Calculated properties

CrCo7 in P4/mmm, ε_biax = -3% in the (001) plane by MACE-MPA-0 (machine-learned potential) => energy relative to the unstrained structure 21.78 meV per atom, mean biaxial stress (tension positive) -11.76 GPa
AgZnIn2 in R-3m by r2SCAN meta-GGA => NN Zn–In separation 2.88 Å, NN Ag–In separation 2.93 Å
Hf2TiNi2Pd2As4 in Pm, holes by HSE06 with spin–orbit coupling => thermoelectric power (TEP) at 300 K with doping of 1e+18 per cubic centimetre 0 uV/K, thermoelectric power (TEP) at 300 K with doping of 1e+19 per cubic centimetre 1 uV/K, thermoelectric power (TEP) at 300 K with doping of 1e+20 per cubic centimetre 11 uV/K, thermoelectric power (TEP) at 300 K with doping of 1e+21 per cubic centimetre 29 uV/K
Hf2WN in Immm by optB86b-vdW => calculated band gap 0.0 eV
Fm-3m ThGe(100) on P213 FeSi(100) by r²SCAN+rVV10 => shortest interfacial contact distance 2.36 Å, interface dipole potential -0.73 eV
Na3TeF in Pm-3m by r²SCAN+D4 => calculated maximum bandgap in the neighbourhood of the Fermi energy 3.078 eV, calculated electronic gap between occupied and empty levels 3.078 eV
RbCoZrSe3 in P21/m by HSE06 hybrid DFT => calculated band gap 1.0 eV
FrLaS2 in R-3m by r²SCAN+rVV10 => convex hull distance ΔE_hull 0.0 meV per atom, crystal density 5.34 g/cc, formation energy with SOC -2.152 eV/atom
LaYIr2Ge4 in Immm by r2SCAN meta-GGA => mean imaginary part of the interband dielectric function from 800 to 2500 nm 25
Hg(NO3)(OH) in P21/c, Ag on Hg's site by r²SCAN+rVV10 with HSE06 band edges => E_ZPL (hole capture, initial charge -1) 2.16 eV
Ca3C3S in P1 by r2SCAN meta-GGA => elastic stiffness constant C11 126 GPa, elastic stiffness constant C12 28.0 GPa, elastic stiffness constant C13 40.0 GPa, elastic stiffness constant C22 131 GPa, elastic stiffness constant C23 58.5 GPa, elastic stiffness constant C33 114 GPa
Sr3Zn4Si2 in C2/m by SevenNet-0 (machine-learned potential) => V/N 25 Å^3/atom